{"formula": "Cu2ZnSiSe4", "sg": "I-4", "case": "at 600 K", "xc": "r²SCAN", "a-axis lattice thermal conductivity of a single 100 nm grain [W/m-K]": 1.4, "κL ∥ b (within one 100 nm grain) [W/m-K]": 1.4, "grain-interior phonon thermal conductivity parallel to c at 100 nm grain size [W/m-K]": 1.3}
{"formula": "KZnGa3P4", "sg": "R3m", "xc": "G0W0 with spin-orbit coupling", "computed bandgap [eV]": 1.67}
{"formula": "RhIr6Pt", "sg": "P4/mmm, #123", "xc": "r²SCAN", "interband ε2 at 3 eV": 16, "interband ε2 at 5 eV": 5.2}
{"formula": "Li8Pr7Ge10", "sg": "Cmmm, #65", "xc": "r²SCAN", "stiffness coefficient c44 [GPa]": 53.7, "stiffness coefficient c55 [GPa]": 64.7, "stiffness coefficient c66 [GPa]": 38.4}
{"formula": "Hf2Si", "sg": "P-62m, #189", "xc": "r²SCAN", "formation energy per atom [eV/atom]": -0.71, "experimental value": "Hf2Si (I4/mcm): formation enthalpy = -190 kJ/mol (298 K)"}
{"formula": "NaMo3Te3", "sg": "P6_3/m, #176", "xc": "r²SCAN", "smallest principal value of ħω_p [eV]": 0.17, "principal plasma energy ratio ħω_p,mid/ħω_p,max": 0.06, "solar absorptance of a flat surface [%]": 60, "visible light transmission (VLT) at 200 nm film thickness [%]": 0.00, "plasmonic quality factor −ε1/ε2 at 555 nm": 0.00, "555 nm reflectivity [%]": 41}
{"formula": "LaNiSnSi", "sg": "Cmcm", "case": "+5.4% shear strain between [100] and [010]", "xc": "r²SCAN", "computed bandgap [eV]": 0.00}
{"formula": "Ti2Se", "sg": "P6_3/mmc, #194", "xc": "r²SCAN", "bulk modulus K [GPa]": 118}
{"formula": "CuSeO4·H2O", "sg": "P-1", "xc": "HSE", "maximum absolute site-projected moment within Cu spheres [μB]": 0.79}
{"formula": "SiC2", "sg": "P4_2/mmc, #131", "xc": "r²SCAN", "ρ_calc [g cm⁻³]": 2.53, "E_hull (compound itself excluded from the hull) [meV/atom]": 588, "crystal binding energy relative to isolated atoms [eV/atom]": 6.24, "density of states at the Fermi level [per eV per atom]": 0.11}
{"formula": "CaNi2Ga3", "sg": "Cmcm", "xc": "r²SCAN", "stiffness coefficient c11 [GPa]": 112, "stiffness coefficient c12 [GPa]": 79.2, "stiffness coefficient c13 [GPa]": 57.5, "stiffness coefficient c22 [GPa]": 174, "stiffness coefficient c23 [GPa]": 72.0, "stiffness coefficient c33 [GPa]": 193}
{"formula": "Ir2TaIn", "sg": "P4/mmm, #123", "xc": "r²SCAN", "reflectance at 450 nm [%]": 50, "reflectance at 550 nm [%]": 60, "reflectance at 633 nm [%]": 59, "reflectance at 650 nm [%]": 59}
{"formula": "La2MgPdO6", "sg": "P2_1/c, #14", "xc": "r²SCAN", "main component Vzz of the EFG tensor at La [×10²¹ V/m²]": -11.5, "EFG asymmetry (La)": 0.37, "absolute value of the nuclear quadrupole coupling constant of lanthanum [MHz]": 57.3, "maximum lanthanum nuclear quadrupole resonance (NQR) frequency [MHz]": 12.1, "main component Vzz of the EFG tensor at Mg [×10²¹ V/m²]": 0.081, "EFG asymmetry (Mg)": 0.86}
{"formula": "Rb2CaMgBi2", "sg": "P-4m2, #115", "xc": "GGA-PBEsol", "effective mass of electrons [m_e]": 0.09}
{"formula": "LaMgON", "sg": "Pca2_1, #29", "xc": "r²SCAN", "largest thickness-shear coupling k² [%]": 16.6, "highest transverse thin-film piezoelectric coefficient e31,f [C/m²]": 2.07, "largest energy harvesting figure of merit e31,f²/ε [GPa]": 14.7}
{"formula": "NaBiHf2O6", "sg": "Imm2", "case": "+1% uniaxial strain along [001]", "xc": "r²SCAN", "volume per atom [Å^3/atom]": 13.2}
{"formula": "Mg2NF", "sg": "I41/amd", "case": "at 300 K", "xc": "r²SCAN", "wavenumber below which modes carry 50% of the heat in a polycrystal with 100 nm grains [cm^-1]": 166, "wavenumber below which modes carry 90% of the heat in a polycrystal with 100 nm grains [cm^-1]": 357}
{"formula": "MgAl2O4 (110)/InP (110) interface", "xc": "r²SCAN+rVV10", "work of separation [J/m²]": 1.11, "shortest nearest-neighbor distance across the interface [angstrom]": 2.16, "interfacial dipole shift [eV]": -0.390}
{"formula": "Pd13Te2", "sg": "P-1", "xc": "r²SCAN", "formation energy per atom [eV/atom]": -0.15}
{"formula": "Nb3V5O20", "sg": "P4", "xc": "r²SCAN", "computed min. direct gap [eV]": 1.95, "bandgap calculated with spin–orbit coupling (SOC) [eV]": 1.93}
{"formula": "half-Heusler ScNiSb", "xc": "r²SCAN", "dimensionless Fröhlich hole–LO-phonon coupling strength": 0.17, "Fröhlich coupling constant αe": 0.25}
{"formula": "RbLa2Te3(10-10) slab", "sg": "P6_3/mmc, #194", "xc": "r²SCAN+rVV10", "vacuum work function [eV]": 2.57}
{"formula": "NaBaFeH6", "sg": "F-43m, #216", "xc": "HSE", "computed min. direct gap [eV]": 3.18}
{"formula": "β-Ga2O3/β-AlGaO3 on β-Al0.25Ga1.75O3(001)", "xc": "a dielectric-dependent hybrid + spin-orbit coupling", "CBO (β-AlGaO3 − β-Ga2O3) [eV]": 0.874, "computed band gap of β-Ga2O3 [eV]": 5.102, "computed band gap of β-AlGaO3 [eV]": 6.114}
{"formula": "Nb4Si3GeSe4", "sg": "I-42m", "xc": "LDA", "remark": "doubtful: it includes the strain energy of another functional's geometry", "excess enthalpy over a mechanical mixture of P4/nmm NbSiSe and P4/nmm NbGeSe [meV/atom]": 5.046}
{"formula": "Hf3Cu4Ge2", "sg": "P-62m", "xc": "PBEsol + spin-orbit coupling", "electron-phonon coupling parameter λep": 0.30, "percentage of the electron-phonon coupling constant λ from the three lowest branches [%]": 20, "critical temperature for superconductivity [K]": 0.00, "anisotropic superconducting transition temperature [K]": 0.00, "electronic specific heat coefficient γ including electron-phonon enhancement [mJ/(K² mol of formula units)]": 11, "electronic density of states N(EF) for both spin directions [per eV per atom]": 0.39}
{"formula": "Sr2HfS4", "sg": "Pbam, #55", "xc": "r²SCAN+rVV10", "energy above the convex hull [meV/atom]": 30, "crystal binding energy relative to isolated atoms [eV/atom]": 5.47, "ρ_calc [g cm⁻³]": 4.64, "spin-orbit-corrected formation energy per atom [eV/atom]": -2.196}
{"formula": "TeSe5", "sg": "C2, #5", "case": "conduction electrons", "xc": "PBEsol on HSE06 bands + spin-orbit coupling", "remark": "The mobility isn't shown to be converged with the carriers' mesh of wavevectors", "effective density of states (300 K) [×10¹⁹ per cm³]": 0.53, "modeled Seebeck coefficient at a carrier concentration of 1 × 10¹⁸ cm⁻³ and 300 K [uV/K]": -340, "modeled maximum power factor at 300 K [μW/(cm K²)]": 13, "clamped-ion dielectric permittivity ε(∞)": 12.4, "total dielectric constant (electronic + ionic)": 15.3, "highest phonon energy ħω_max [meV]": 30}
{"formula": "rock-salt CdS", "sg": "Fm-3m", "xc": "DD-RSH-CAM", "computed bandgap [eV]": 1.55, "experimental value": "CdS (wurtzite, P63mc): band gap = 2.5 eV"}
{"formula": "Sr2Nb5O9 (001)/NbFeSb (100) interface", "xc": "r²SCAN+rVV10", "remark": "this method failed a lab check: work of separation", "work of separation [J/m²]": 1.94}
{"formula": "Cs3RbIr2Cl2Br10", "sg": "Pmm2, #25", "case": "at 8 gigapascals", "xc": "GGA-PBEsol", "mean density of states in a window of roughly ±0.4 eV centred on EF [states/eV per atom]": 0.618}
{"formula": "LaCO", "sg": "C2/m", "xc": "r²SCAN+rVV10", "ω_max(Γ) without LO-TO splitting [cm^-1]": 1919, "Raman scattering efficiency of the strongest peak in the 120–400 cm⁻¹ range [10⁻⁹ per cm and steradian]": 198.3, "area of the dominant Raman band in the 120–400 cm⁻¹ window normalised to the whole-spectrum area [%]": 13, "total Raman efficiency S_tot in the 120–400 cm⁻¹ window without LO lines [10⁻⁹ per cm and steradian]": 904.3}